DFT results

When ordered ZnS$_{0.5}$Se$_{0.25}$Te$_{0.25}$ (space group Fmm2) is calculated with GGA-PBEsol (remark: doubtful: it relaxed to a cell whose proportions differ from the given one's by over 8%), the unit-cell volume (32 atoms) is 705.1 Å³.
When Pt$_3$S$_8$ (space group R$\bar{3}$) is calculated with vdW-DF2, the unit cell volume (hexagonal axes, 33 atoms) is 679.8 Å³.
When Zn$_3$ZrSc$_2$ (space group P4/mmm) is calculated with GGA-PBEsol, the unit cell volume (6 atoms) is 107.5 Å³.
We ran HSEsol on Zn$_{24}$CdHg$_7$Se$_{32}$ (space group Cm) and found that its volume of the conventional unit cell is 3032 Å³, its number of atoms in the cell is 128 and its volume per atom is 23.69 Å³.
When ScCl3 (space group R-3) is calculated with B3LYP (remark: it relaxed far from the starting structure), the unit cell volume (hexagonal axes) is 1073 Å³ and the number of formula units Z is 6.
When BiIn$_2$Se (space group Fddd) is calculated with GGA-PBEsol, the volume of the conventional unit cell (Z = 8) is 869.3 Å³ and the volume per atom is 27.16 Å³.
We ran GGA-PBEsol on Al$_3$InAg$_2$ (space group Fmm2) and found that its cell volume V is 440.2 Å³ and its number of formula units Z is 4.
When Ge$_2$SbGaSe$_5$ (space group P3m1) is calculated with rev-vdW-DF2, the volume of the unit cell is 211.9 Å³ and the number of formula units Z is 1.